Computed values

## YAl3Ge3 in P63mc
r²SCAN results
magnetic moment: 0.00 μB per formula unit

## HfMo3Mn8 in P3m1
r²SCAN results
total spin moment per formula unit: 0.00 μB

## trigonal Pm2S in P-3m1
r2SCAN+rVV10 results
remark: 4f moments left out
magnetic moment: 0.00 μB per formula unit

## tetragonal barium tantalum oxynitride in P4mm
r²SCAN results
magnetic moment per formula unit: 0.00 μB